## rhombohedral MgMn₂F₆ [R3̄]
hybrid DFT (HSE06) results
max abs(m) in Mn atomic spheres: 4.21 μB